Simulation summary

* 2H-WSe2, Cr-on-W substitution: r2SCAN+rVV10 with HSE06 band edges emission FWHM at 300 K for hole capture in charge state -1 0.21 eV